First-principles data

rhombohedral vanadium trioxide (V2O3) / PBEsol+DMFT / electronic heat capacity coefficient γ: 77.25 mJ/(mol K²)
Sc3In2GaN6 (scandium indium gallium nitride) (space group No. 10) / r2SCAN / lowest optical phonon at the zone centre (negative if imaginary): 89.90 cm⁻¹ / mean linear thermal expansion coefficient at 300 K: 10.35 10⁻⁶/K / mean Grüneisen parameter at 300 K: 2.182 / heat capacity at constant pressure at 300 K: 244.6 J/(mol K) / entropy at 298.15 K: 240.6 J/(mol K)
Y-Ni-In compound Y2NiIn (space group No. 123) / r2SCAN / energy above hull: 65 meV/atom / cohesive energy: 4.29 eV/atom / states at Fermi level: 0.52 per eV per atom / unenhanced Sommerfeld coefficient: 4.96 mJ/(mol K²) / density: 6.39 g/cm³
Hf2ZrAs (hafnium zirconium arsenide) (space group No. 63) / r2SCAN / energy above hull: 2 meV/atom / cohesive energy: 6.08 eV/atom / states at Fermi level: 0.56 per eV per atom / unenhanced Sommerfeld coefficient: 5.28 mJ/(mol K²) / density: 10.67 g/cm³ / formation energy with spin-orbit coupling: -0.757 eV/atom
Ba8MgIn2 (space group C2/m) / r2SCAN / energy above hull: 9 meV/atom / cohesive energy: 2.33 eV/atom / states at Fermi level: 0.72 per eV per atom / unenhanced Sommerfeld coefficient: 18.6 mJ/(mol K²) / density: 4.20 g/cm³
LaSb2O6 (space group No. 162) / r2SCAN / energy above hull: 153 meV/atom / cohesive energy: 4.97 eV/atom / states at Fermi level: 0.25 per eV per atom / unenhanced Sommerfeld coefficient: 5.22 mJ/(mol K²) / density: 5.96 g/cm³ / formation energy with spin-orbit coupling: -2.067 eV/atom
Zr3Ni4Sb2As2 (space group No. 121) / r2SCAN / isochoric heat capacity (50 K): 60 J/(mol K) / isochoric heat capacity (100 K): 164 J/(mol K) / isochoric heat capacity (200 K): 238 J/(mol K) / isochoric heat capacity (298 K): 256 J/(mol K) / isochoric heat capacity (600 K): 270 J/(mol K) / isochoric heat capacity (1000 K): 273 J/(mol K)
M′-type neodymium tantalate (NdTaO4) / r2SCAN / vibrational entropy (50 K): 8.4 J/(mol K) / vibrational entropy (100 K): 31.2 J/(mol K) / vibrational entropy (200 K): 80.4 J/(mol K) / vibrational entropy (298 K): 121.8 J/(mol K) / vibrational entropy (600 K): 211.8 J/(mol K) / vibrational entropy (1000 K): 284.4 J/(mol K)
Y-Ag-Au compound YAgAu6 (space group No. 12) / r2SCAN / energy above hull: 29 meV/atom / cohesive energy: 3.82 eV/atom / states at Fermi level: 0.34 per eV per atom / unenhanced Sommerfeld coefficient: 6.40 mJ/(mol K²) / density: 15.34 g/cm³ / formation energy with spin-orbit coupling: -0.381 eV/atom
YbOCl (ytterbium oxychloride) (space group No. 166) / r2SCAN+rVV10 / vibrational entropy (50 K): 6.3 J/(mol K) / vibrational entropy (100 K): 22.8 J/(mol K) / vibrational entropy (200 K): 54.6 J/(mol K) / vibrational entropy (298 K): 78.6 J/(mol K) / vibrational entropy (600 K): 126.9 J/(mol K) / vibrational entropy (1000 K): 164.1 J/(mol K)
Sc4N2S3 (space group C2/m) / r2SCAN / vibrational entropy (50 K): 7.2 J/(mol K) / vibrational entropy (100 K): 40.5 J/(mol K) / vibrational entropy (200 K): 123.3 J/(mol K) / vibrational entropy (298 K): 190.8 J/(mol K) / vibrational entropy (600 K): 332.1 J/(mol K) / vibrational entropy (1000 K): 442.8 J/(mol K)
non-crystalline La0.88Si0.12O1.17N0.26 / r2SCAN+rVV10 (remark: a learned potential made the glass) / vibrational entropy at 300 K: 3.10 k_B per atom / zero-point energy: 54.1 meV/atom